InScO3 [I4/mcm, #140] by PET-OMat-S (machine-learned potential) -> unit-cell volume 261.5 Å³, number of atoms in the cell 20
TaAsO4 [Cc, #9] by r2SCAN -> unit-cell volume (Z = 4) 320.9 Å³
NbMoAl6 [P4/mmm] by r2SCAN -> volume of the unit cell 122.5 Å³, number of formula units Z 1
HoRbBr4 [C2/c, #15] by r2SCAN+rVV10 -> unit cell volume 1050 Å³, number of atoms in the cell 24, volume per atom 43.73 Å³
SrCaC2O6 [R-3, #148] by r2SCAN -> unit cell volume (hexagonal axes) 397.5 Å³, number of formula units Z 3, volume per atom 13.25 Å³
SeOF2 [P21/m] by rVV10 -> unit cell volume (8 atoms) 125.7 Å³
Bi2Te3-type In2Te3 by PBE+D3(BJ) -> unit cell volume (hexagonal axes, Z = 3) 449.4 Å³
BaAcGaO4 [I4mm] by r2SCAN+D3(BJ) -> cell volume V 203.0 Å³, number of atoms in the cell 14, volume per atom 14.50 Å³
HfGeO4 [P-4m2, #115] by PET-OMat-S (machine-learned potential) -> unit-cell volume (Z = 1) 65.28 Å³
W3TeO12 [Amm2, #38] by PET-OMAD-S (machine-learned potential) -> unit cell volume 448.1 Å³, number of atoms in the cell 32, volume per atom 14.00 Å³
SnSi4C5 [I-4m2] by PBE -> volume of the unit cell 230.6 Å³, number of formula units Z 2
GeHf3C3Sn [Pmm2, #25] by r2SCAN+rVV10 -> cell volume 145.7 Å³, number of formula units Z 1
Sn3Cd2S5 [R3m] by r2SCAN+rVV10 -> unit cell volume (hexagonal axes, 30 atoms) 761.3 Å³, volume per atom 25.38 Å³
perovskite ScYO3 by SevenNet-l3i5 (machine-learned potential) -> volume of the conventional unit cell (Z = 4) 251.6 Å³, volume per atom 12.58 Å³
Rb4LiF5 [R-3m] by WC -> cell volume (hexagonal axes) 579.5 Å³, number of formula units Z 3
CuPt-ordered In2AsSb by PBEsol -> cell volume V (hexagonal axes) 377.0 Å³, number of formula units Z 3, volume per atom 31.42 Å³
HgBiSbF8 [Cm] by PET-MAD-S 1.6 (machine-learned potential) -> unit-cell volume 345.8 Å³, number of atoms in the cell 22
MoWSi2 [Imm2, #44] by r2SCAN -> volume of the conventional unit cell 118.4 Å³, number of atoms in the cell 8
TiTaVN3 [Imm2] by LAK -> cell volume V 119.5 Å³, number of atoms in the cell 12
Hf3Te2 [I4/mmm, #139] by r2SCAN+rVV10 -> volume of the conventional unit cell (10 atoms) 247.6 Å³
TaNb3Se8 [P2/m] by LDA -> unit cell volume (12 atoms) 253.6 Å³
L12 Sn3La by HSE06 -> unit cell volume 109.8 Å³, number of formula units Z 1
Hf2Au2O5 [P21/c, #14] by r2SCAN+rVV10 -> volume of the unit cell (Z = 8) 897.1 Å³
AgCs3I2 [P-3m1, #164] by r2SCAN -> volume of the unit cell (12 atoms) 683.0 Å³